Simulation summary

According to r2SCAN+rVV10, Ga5AlSb5As (P3m1) has a total magnetic moment per formula unit of 0.00 μB. At the DFT (r2SCAN) level, SrZr2O5 (P21/c) shows a total magnetic moment per formula unit of 0.00 μB. According to r2SCAN+rVV10, LiSrAs (Pnma) has a total magnetic moment per formula unit of 0.00 μB. According to DFT (LDA), IrMoO4 (Cmmm) (remark: not the ground state) has a total magnetic moment per formula unit of 0.00 μB.